Calculated properties

Task: estimate the r2SCAN meta-GGA result for BaAgScS<sub>3</sub> (Cmcm, #63).
Answer: mean electron effective mass 0.99 m_e

Task: estimate the r2SCAN+rVV10 result for PbCd<sub>3</sub>Cl<sub>8</sub> (R-3m, #166).
Answer: electrons per atom (filled shells, Pb 6s) 2.0, band centre from the valence band top (filled shells, Pb 6s) -5.78 eV, electrons per atom (filled shells, Pb 6p) 1.3, electrons per atom (filled shells, Cd 4d) 10, band centre from the valence band top (filled shells, Cd 4d) -7.17 eV and electrons per atom (filled shells, Cl 3p) 5.6

Q: What does DFT (PBEsol) give for Mn<sub>2</sub>Fe<sub>3</sub>Co<sub>2</sub> (Cm, #8) (strained +3.6% in shear between [010] and [001])?
A: The mean distance to the nearest neighbour is 2.375 Å, the shortest distance from Fe to its first shell of neighbours is 2.373 Å and the longest distance from Fe to its first shell of neighbours is 2.436 Å.

Task: estimate the HSE06 hybrid DFT result for β-AgGaO<sub>2</sub>.
Answer: onset of strong absorption (10 per μm) 4.378 eV, reflectance at 589 nm 12.05 %, refractive index at 589 nm 2.058, extinction coefficient at 589 nm 0.092, refractive index at 193 nm 1.972 and extinction coefficient at 193 nm 0.445

Q: What does r2SCAN+rVV10 give for ordered Cs<sub>0.2</sub>Na<sub>0.8</sub>Br (C2/m, #12)?
A: The energy above hull is 54 meV/atom, the cohesive energy is 3.07 eV/atom and the density is 3.43 g/cm³.

Task: estimate the r2SCAN+rVV10 result for Cs5P5Se12 (P-4).
Answer: mean Bader basin volume (Cs) 38.3 Å³, mean Bader basin volume (P) 15.1 Å³ and mean Bader basin volume (Se) 36.6 Å³

Q: What does r2SCAN meta-GGA give for YAgS<sub>2</sub> (P2/m, #10)?
A: The electron mass (along b) is 0.60 m_e, the electron mass (at 8° from [10−1]) is 0.88 m_e and the electron mass (at 6° from [101]) is 1.3 m_e.

Q: What does HSE12+SOC give for Cs<sub>2</sub>ZrCl<sub>6</sub> (P-3m1, #164)?
A: The elastic constant C33 is 13.53 GPa, the elastic constant C44 is 2.02 GPa, the Poisson's ratio (Hill average) is 0.303, the longitudinal speed of sound in a polycrystal is 2.184 km/s, the transverse speed of sound in a polycrystal is 1.161 km/s and the elastic Debye temperature is 120.8 K.

Task: estimate the r2SCAN meta-GGA result for AgAu<sub>5</sub>Sb<sub>6</sub> (C2/m, #12).
Answer: resistivity times mean free path along worst axis 10.9 ×10⁻¹⁶ Ω m²

Task: estimate the DFT (PBEsol) result for Cu<sub>2</sub>Ga<sub>2</sub>Sn (P-3m1, #164).
Answer: lowest optical phonon at the zone centre (negative if imaginary) 70.59 cm⁻¹

Task: estimate the r2SCAN meta-GGA result for Mg<sub>2</sub>Ni<sub>7</sub> (C2/m, #12).
Answer: net magnetic moment 0.35 μB/atom

Q: What does DFT-LDA give for Va<sub>Sn</sub>[0] in Cs<sub>2</sub>SnHgBr<sub>6</sub> (Fm-3m, #225) (supercell of 40 atoms) (remark: doubtful)?
A: The net spin moment of the cell is 0.000 μB.

Task: estimate the HSE06 with spin–orbit coupling result for BiGeTe3 (P-31m).
Answer: undoped conductivity over relaxation time (300 K) 0.074 ×10¹⁸ per Ω m s, undoped conductivity over relaxation time (600 K) 0.52 ×10¹⁸ per Ω m s and undoped conductivity over relaxation time (900 K) 1.5 ×10¹⁸ per Ω m s

Q: What does DFT (PBEsol) give for Mn<sub>2</sub>Fe<sub>3</sub> (C2/m, #12)?
A: The density of states within about 0.4 eV of the Fermi level is 1.536 states/eV per atom, the spin polarisation near the Fermi level is -0.01 % and the largest spin moment on one atom is 0.817 μB.

Q: What does r2SCAN meta-GGA give for BaPaTaO6 (P-31c)?
A: The field gradient Vzz (Ta) is 1.91 ×10²¹ V/m², the field gradient's asymmetry (Ta) is 0.00, the quadrupole coupling size (Ta) is 146 MHz, the highest NQR line (Ta) is 31.3 MHz, the field gradient Vzz (O) is -0.92 ×10²¹ V/m² and the field gradient's asymmetry (O) is 0.88.

Q: What does HSE06 hybrid DFT give for Ca<sub>3</sub>Al<sub>2</sub>N<sub>4</sub> (C2/m, #12)?
A: The computed band gap is 2.47 eV.

Q: What does HSE06 hybrid DFT give for the (111) surface of Ti6Ga2O (Fm-3m) (ending in O over Ti3Ga, from the bulk band edges)?
A: The surface electron affinity is 4.39 eV.

Q: What does r2SCAN meta-GGA give for Na3HPo (Pm-3m)?
A: The energy above hull is 0.0 meV/atom, the cohesive energy is 2.26 eV/atom, the density is 4.16 g/cm³ and the formation energy with spin-orbit coupling is -0.664 eV/atom.

Q: What does r2SCAN+rVV10 give for C<sub>18</sub>H<sub>17</sub>FO<sub>2</sub>S (P-1, #2)?
A: The electron density of states mass is 6.4 m_e, the effective density of conduction states at 300 K is 4.1e+20 per cm³, the distance to the next conduction band is 0.06 eV, the hole mass is 8.9 m_e, the hole density of states mass is 8.9 m_e and the effective density of valence states at 300 K is 6.7e+20 per cm³.

Q: What does HSE06+D3(BJ) give for La<sub>Hf</sub> in Hf<sub>2</sub>TiSe<sub>4</sub>Te<sub>2</sub> (C2/m, #12) (substituted fraction x = 1/6) (remark: doubtful: it includes the strain energy of another functional's geometry)?
A: The substitution energy is 0.21 eV.

Q: What does r2SCAN meta-GGA give for Ti<sub>2</sub>CrPt (Fm-3m, #225)?
A: The computed band gap is 0.00 eV.

Q: What does r2SCAN meta-GGA give for CaAl2O4 (P21/m) (remark: without LO-TO splitting)?
A: The highest zone-center phonon frequency is 756 cm-1.

Q: What does r2SCAN meta-GGA give for ordered Zr<sub>0.5</sub>Ti<sub>0.5</sub>N (001) (P4/mmm, #123) (outermost layer TiN, subsurface ZrN and, on the other side, outermost layer ZrN, subsurface TiN)?
A: The mean surface energy is 1.56 J/m² and the mean tensile surface stress averaged over directions is 3.8 N/m.

Q: What does r2SCAN+rVV10 give for BaLa<sub>3</sub>Se<sub>4</sub> (Cmmm, #65)?
A: The plasma frequency is 4.09 eV, the rms Fermi velocity is 6.19 ×10⁵ m/s, the resistivity times mean free path is 19.2 ×10⁻¹⁶ Ω m², the lowest plasma frequency is 3.97 eV, the highest plasma frequency is 4.17 eV and the resistivity times mean free path along best axis is 18.3 ×10⁻¹⁶ Ω m².